First-principles data

Br$_2$INa (space group R-3m, No. 166) by SevenNet-l3i5 (machine-learned potential) → min. optical phonon freq. at Γ (imag. as negative) 53.23 1/cm
N$_2$SeZr$_2$ (space group P6$_3$/mmc, No. 194), (0001) biaxial strain, ε$_∥$ = +1%, ε$_⊥$ = 0 by HISS → min. optical phonon freq. at Γ (imag. as negative) 70.75 1/cm
O$_2$SSeSnSr$_2$ (space group Cm, No. 8), biaxial ε$_∥$ = -1%, (100) plane by GGA-PBEsol → min. optical phonon freq. at Γ (imag. as negative) 86.80 1/cm, mean high-frequency relative permittivity 5.654, long-wavelength index of refraction (isotropic average) 2.378
monoclinic silver carbonate, biaxial ε$_∥$ = +1.5%, (010) plane by PET-OMat-S+D3(BJ) (machine-learned potential) → min. optical phonon freq. at Γ (imag. as negative) 14.31 1/cm
AlYZr$_2$ (space group P4/mmm, No. 123), cell parameters taken from ScZr$_2$Al by GGA-PBEsol → min. optical phonon freq. at Γ (imag. as negative) 161.4 1/cm
Cu$_2$SSc$_2$Te$_3$ (space group C2, No. 5) by GGA-PBEsol → min. optical phonon freq. at Γ (imag. as negative) 68.07 1/cm
Hf$_4$HgPd (space group P4/mmm, No. 123) by HSE → min. optical phonon freq. at Γ (imag. as negative) 53.49 1/cm
Hg$_3$MgSe$_3$Te (space group P3m1, No. 156) by PET-OMAD-S+D3(BJ) (machine-learned potential) → min. optical phonon freq. at Γ (imag. as negative) 14.17 1/cm
Ag$_2$SiTe$_4$Zn (space group I-42m, No. 121) by GGA-PBEsol → min. optical phonon freq. at Γ (imag. as negative) 34.97 1/cm, average lattice thermal conductivity at 300 K 1.739 W m⁻¹ K⁻¹, 300 K lattice thermal conductivity (LTC) transverse to the c axis 1.888 W m⁻¹ K⁻¹, c-axis phonon thermal conductivity κ$_{ph}$ at T = 300 K 1.440 W m⁻¹ K⁻¹, average κ$_L$ at 300 K (isotopically pure) 1.764 W m⁻¹ K⁻¹
C$_2$Cl$_{16}$Si$_6$ (space group P-1, No. 2), external pressure of 3 GPa by rVV10 → min. optical phonon freq. at Γ (imag. as negative) 38.52 1/cm
As$_3$In$_5$PSb (space group Imm2, No. 44) by GGA-PBEsol → min. optical phonon freq. at Γ (imag. as negative) 34.94 1/cm
CrCu$_3$ (space group Fm-3m, No. 225) by r²SCAN (remark: not the ground state) → min. optical phonon freq. at Γ (imag. as negative) 162.0 1/cm
tetragonal Au2 Hg1 Sn1 Te4 (space group I-42m) by MACE-MPA-0 (machine-learned potential) → min. optical phonon freq. at Γ (imag. as negative) 18.53 1/cm
NiPdSn$_4$ (space group P4/mmm, No. 123), external pressure of 6 GPa by r²SCAN → min. optical phonon freq. at Γ (imag. as negative) 84.75 1/cm
As$_5$In$_6$P (space group C222, No. 21) by PET-OMAD-S (machine-learned potential) → min. optical phonon freq. at Γ (imag. as negative) 50.02 1/cm, average lattice thermal conductivity at 300 K 17.41 W m⁻¹ K⁻¹, average κ$_L$ at 300 K (isotopically pure) 17.44 W m⁻¹ K⁻¹
BeSe (beryllium selenide) (space group P-3m1, No. 164) by r2SCAN+D3(BJ) → min. optical phonon freq. at Γ (imag. as negative) 95.99 1/cm, c-axis phonon thermal conductivity κ$_{ph}$ at T = 300 K 2.414 W m⁻¹ K⁻¹
CdCu$_2$PbS$_2$Se$_2$ (space group C2, No. 5), sheared by +2.4% between the [010] and [100] axes by r²SCAN → min. optical phonon freq. at Γ (imag. as negative) 54.12 1/cm
Co$_2$Si (dicobalt silicide) (space group Fm-3m, No. 225), cell parameters taken from Ir$_2$Si by MACE-MPA-0 (machine-learned potential) → min. optical phonon freq. at Γ (imag. as negative) 142.3 1/cm
rhombohedral aluminum carbide, uniaxially strained by -0.5% along [1-100] by GGA-PBEsol → min. optical phonon freq. at Γ (imag. as negative) 167.0 1/cm, average lattice thermal conductivity at 300 K 26.12 W m⁻¹ K⁻¹, 300 K lattice thermal conductivity (LTC) transverse to the c axis 27.18 W m⁻¹ K⁻¹, c-axis phonon thermal conductivity κ$_{ph}$ at T = 300 K 23.99 W m⁻¹ K⁻¹, average κ$_L$ at 300 K (isotopically pure) 26.16 W m⁻¹ K⁻¹
Al$_4$CoRh$_2$ (space group R-3m, No. 166) by GGA-PBEsol → min. optical phonon freq. at Γ (imag. as negative) 103.9 1/cm
FInMoO$_4$ (space group C2/m, No. 12), +3% axial strain along [001] at fixed cross-section by GGA-PBEsol → min. optical phonon freq. at Γ (imag. as negative) 33.65 1/cm, mean high-frequency relative permittivity 2.978, long-wavelength index of refraction (isotropic average) 1.726
MAX-phase CGaTa$_2$, uniaxially strained by +2.4% along [1-100] by MACE-MPA-0 (machine-learned potential) → min. optical phonon freq. at Γ (imag. as negative) 59.99 1/cm
CaMgTe$_2$ (space group R-3m, No. 166) by HSE → min. optical phonon freq. at Γ (imag. as negative) 78.69 1/cm
RbKCdO2 (space group I4mm) by GGA-PBEsol → min. optical phonon freq. at Γ (imag. as negative) 64.95 1/cm, mean high-frequency relative permittivity 3.271, average lattice thermal conductivity at 300 K 1.481 W m⁻¹ K⁻¹, 300 K lattice thermal conductivity (LTC) transverse to the c axis 1.319 W m⁻¹ K⁻¹, c-axis phonon thermal conductivity κ$_{ph}$ at T = 300 K 1.804 W m⁻¹ K⁻¹, average κ$_L$ at 300 K (isotopically pure) 1.486 W m⁻¹ K⁻¹